Simulation summary

We ran DFT-r2SCAN on Ti6CN2 (P42/mnm) and found that its λ × mean-squared phonon energy from r2SCAN (SOC correction included, if any) is 535 meV² and its logarithmic average phonon frequency ω_log is 33.3 meV.
We ran DFT-r2SCAN on C2Y3 (P-3m1, #164) and found that its λ × mean-squared phonon energy from r2SCAN (SOC correction included, if any) is 190 meV² and its α²F-weighted log-average phonon energy from r2SCAN, including any correction for SOC is 23.7 meV.